Calculated properties

DFT (r2SCAN) run on YRh3Tl2 (space group P-3m1, trigonal) finished: unit cell volume (6 atoms) = 108.6 Å³
PET-MAD-S 1.6+D3(BJ) (machine-learned potential) run on 1T-HfS2 (space group P-3m1) finished: cell volume V (Z = 1) = 67.08 Å³
DFT (r2SCAN) run on NiTi2NbN5 (space group Cmcm, orthorhombic) finished: unit cell volume = 349.9 Å³, number of atoms in the cell = 36, volume per atom = 9.720 Å³
DFT (r2SCAN) run on PbCu2CdSe3S (space group Cm, monoclinic) finished: volume of the conventional unit cell (Z = 2) = 392.3 Å³